r²SCAN+rVV10 run on phosphorus (P) (space group P2/m, #10) finished: calculated monolayer bandgap E_g = 1.02 eV
r²SCAN+rVV10 run on La8CN3 (space group C2/m, #12) finished: calculated monolayer bandgap E_g = 0.00 eV
HSE06 run on C6H4N3NaO3S (space group P21/c, #14) finished: calculated monolayer bandgap E_g = 4.46 eV
HSE06 run on Zn(C2NF3)2(AsF6)2 (space group P21/c) finished: calculated monolayer bandgap E_g = 8.16 eV